When Cu2IrO4 in P2/m is calculated with r²SCAN+rVV10, the formation energy is -0.83 eV/atom.
When Cr on Y's site in γ-Y2Si2O7 in P21/c (in the growth that favours it most) is calculated with r²SCAN with HSE06 band edges, the formation energy with Fermi level in mid gap is 1.00 eV.
We ran DFT (r2SCAN) on Hf4GeSi in #124 (remark: metallic, and in good metals electrons carry most of the heat) and found that its bulk over shear modulus is 1.38, its longitudinal sound speed is 4.87 km/s, its transverse sound speed is 2.96 km/s, its mean sound speed is 3.27 km/s, its Debye temperature is 365 K and its minimum lattice thermal conductivity is 0.85 W/(m K).
When a neutral missing Cl atom (V_Cl) in cubic perovskite CsCdCl3 (35-atom supercell, elemental reference states) is calculated with DFT (PBEsol), the formation energy is 2.45 eV.
When C2H7NO3S in #14 is calculated with r²SCAN+rVV10, the electrons per atom (filled shells, C 2p) is 3.1, the band centre from the valence band top (filled shells, C 2p) is -4.69 eV, the electrons per atom (filled shells, H 1s) is 0.6, the band centre from the valence band top (filled shells, H 1s) is -5.60 eV, the electrons per atom (filled shells, O 2p) is 4.9 and the band centre from the valence band top (filled shells, O 2p) is -2.31 eV.
When CoIrGaAl in P4mm is calculated with DFT (r2SCAN), the states at Fermi level with spin-orbit coupling is 0.23 per eV per atom.
When LiUO2(PO4)·4H2O in #85 is calculated with r²SCAN+rVV10, the nearest neighbours (H–O) is 0.98 Å, the nearest neighbours (P–O) is 1.54 Å, the nearest neighbours (U–O) is 1.78 Å and the nearest neighbours (Li–O) is 1.94 Å.
We ran hybrid DFT (HSE06) on BaFe(PO4)F2 in P21/c and found that its theoretical least direct gap is 3.67 eV.